First-principles data

When cubic SrGeO₃ in Pm-3m, #221 is calculated with r2SCAN meta-GGA, the net moment per formula unit is 0.00 μB.
We ran r2SCAN meta-GGA on monoclinic K₂MnFeF₆ (potassium manganese iron fluoride) in P2₁/m, #11 and found that its net moment per formula unit is 0.00 μB.
When cubic CuHS in P2₁3, #198 is calculated with HSEsol, the net moment per formula unit is 0.00 μB.
When Mg3VRh4 in P4/mmm is calculated with PBEsol+SOC, the net moment per formula unit is 0.28 μB.
When Fe8Pt in I4/mmm is calculated with HISS, the net moment per formula unit is 23.24 μB.
When trigonal Sc₃Sb₂Se in P-3m1, #164 is calculated with r²SCAN+rVV10, the net moment per formula unit is 0.00 μB.
We ran r²SCAN+rVV10 on Tl2PaZr2Se6 in C2/m and found that its net moment per formula unit is 3.0 μB.
We ran r2SCAN meta-GGA on rutile GeO₂ and found that its net moment per formula unit is 0.00 μB.
We ran r2SCAN meta-GGA on Fe2Rh3Pt2 in Cmmm and found that its net moment per formula unit is 0.00 μB.
When Ta4CN3 in Pm-3m is calculated with r2SCAN meta-GGA, the net moment per formula unit is 0.00 μB.
When TiMnFe in Cmcm is calculated with r2SCAN meta-GGA, the net moment per formula unit is 3.16 μB.
When trigonal V₂Mo₅N₈ (vanadium molybdenum nitride) in P31m, #157 is calculated with r2SCAN meta-GGA, the net moment per formula unit is 0.00 μB.
When monoclinic K₃V₂SbO₆ in C2/m, #12 is calculated with PBE+U, the net moment per formula unit is 0.00 μB.
We ran r2SCAN meta-GGA on monoclinic Sc₄Ni₂In₃Si (scandium nickel indium silicide) in P2/m, #10 (remark: the magnetic order is undecided) and found that its net moment per formula unit is 0.21 μB.
When trigonal YAcCF₂ in P3m1, #156 is calculated with r²SCAN+rVV10, the net moment per formula unit is 0.00 μB.
We ran HSE06 hybrid DFT on Hf2ON2 in C2/c and found that its net moment per formula unit is 0.00 μB.